Computed values

HISS predicts that InSn in Fddd has a unit cell volume of 427.5 Å³ and a number of formula units Z of 8.